r2SCAN predicts that LiZn3Ga (space group P21/m) has a K0 of 51 GPa.